DFT results

r²SCAN gives cubic intermetallic ZrNbAl$_6$ (Fm-3m) a unit-cell volume of 522.6 Å³ and a number of formula units Z of 4.

PBEsol gives Ir3Sn4 (P-1) a unit cell volume (7 atoms) of 138.8 Å³ and a volume per atom of 19.83 Å³.

AM05 gives trigonal Te (P3$_2$21) a unit cell volume (3 atoms) of 97.01 Å³.

r²SCAN+D3(BJ)-ATM+SOC gives rhombohedral intermetallic Sc$_4$Ir$_2$Rh (R-3m) a unit cell volume (hexagonal axes) of 385.8 Å³, a number of formula units Z of 3 and a volume per atom of 18.37 Å³.

PET-MAD-S 1.6 (machine-learned potential) predicts that tetragonal indium yttrium silicide (In$_2$YSi$_2$) (I4/mmm) has a unit cell volume of 223.5 Å³, a number of formula units Z of 2 and a volume per atom of 22.35 Å³.

PBEsol gives hexagonal intermetallic LaAg$_3$Al$_2$ (P6/mmm) a volume of the unit cell (Z = 1) of 118.2 Å³ and a volume per atom of 19.69 Å³.

r²SCAN+rVV10 predicts that KAgHgSe2 (C2/m) has a cell volume of 552.6 Å³ and a number of atoms in the cell of 20.

r²SCAN gives triclinic ordered Al$_{0.5}$Ga$_{0.5}$PTe$_2$Se$_2$ (P1) a volume of the unit cell (12 atoms) of 366.9 Å³.

HSE12s+SOC predicts that hexagonal intermetallic LaNi (P6$_3$/mmc) has a unit cell volume of 93.46 Å³ and a number of atoms in the cell of 4.

MACE-MPA-0 (machine-learned potential) gives cubic intermetallic Fe$_7$Co (Im-3m) a conventional cell volume of 189.3 Å³ and a number of atoms in the cell of 16.

r²SCAN predicts that cubic barium gallium hydride (BaGaH$_5$) (F-43m) has a unit cell volume of 341.4 Å³ and a number of formula units Z of 4.

mBEEF gives alpha-quartz GeO2 (P3121) a volume of the conventional unit cell of 126.8 Å³ and a number of formula units Z of 3.

PBEsol predicts that tetragonal intermetallic BaMg$_2$ZnGa (I4mm) has a unit cell volume of 250.6 Å³ and a number of atoms in the cell of 10.

r²SCAN+U gives double perovskite Ca$_2$CrSbO$_6$ a cell volume of 229.4 Å³ and a number of formula units Z of 2.

r²SCAN predicts that tetragonal Li$_2$TiSiO$_5$ (P4/nmm) has a unit cell volume (18 atoms) of 181.4 Å³ and a volume per atom of 10.08 Å³.

r²SCAN+D4 predicts that kermesite (Sb$_2$OS$_2$) has a conventional cell volume of 436.4 Å³ and a number of atoms in the cell of 20.

r²SCAN predicts that tetragonal cesium copper cadmium sulfide (CsCuCdS$_2$) (I-4m2) has a unit cell volume of 248.5 Å³, a number of formula units Z of 2 and a volume per atom of 24.85 Å³.

PBE predicts that tetragonal barium hafnium manganese oxide (Ba$_2$HfMnO$_6$) (P4/mmm) (remark: not the ground state) has a unit cell volume of 136.8 Å³ and a number of formula units Z of 1.

r²SCAN predicts that cubic intermetallic Yb$_6$Cu$_{23}$ (Fm-3m) has a unit cell volume of 1733 Å³ and a number of atoms in the cell of 116.

r²SCAN+D3(BJ) predicts that Ti2S3Se (C2/m) has a unit-cell volume (24 atoms) of 475.6 Å³ and a volume per atom of 19.82 Å³.

r²SCAN+D3(BJ) predicts that defect chalcopyrite ZnGa$_2$Se$_4$ (I-4) has a unit cell volume of 331.6 Å³, a number of atoms in the cell of 14 and a volume per atom of 23.69 Å³.

AM05 predicts that tetragonal intermetallic AgRu$_7$ (P4/mmm) has a conventional cell volume of 109.1 Å³, a number of atoms in the cell of 8 and a volume per atom of 13.64 Å³.

PBEsol gives trigonal ordered Cs$_{0.5}$K$_{0.5}$NaTe (P-3m1) a cell volume V of 218.1 Å³ and a number of atoms in the cell of 6.

PET-OMat-S (machine-learned potential) predicts that tetragonal intermetallic RuRhNi$_3$Al$_5$ (P4mm) has a volume of the conventional unit cell (10 atoms) of 126.7 Å³.